Simulation summary

## 1T-SiTe2
the RPA on formation and cohesion (on PBEsol's orbitals) results
cohesive energy in the random-phase approximation: 2.84 eV per atom
formation energy from exact exchange plus RPA correlation (EXX+RPA): 0.04 eV per atom

## L12 Pd3Ti
the RPA on formation and cohesion (on PBEsol's orbitals) results
cohesive energy in the random-phase approximation: 4.43 eV per atom

## tetragonal KIO4 [I4_1/a, tetragonal]
the RPA on formation and cohesion (on PBEsol's orbitals) results
cohesive energy in the random-phase approximation: 2.67 eV per atom

## rhombohedral NaAsF6 [R-3]
the RPA on formation and cohesion (on PBEsol's orbitals) results
cohesive energy in the random-phase approximation: 3.43 eV per atom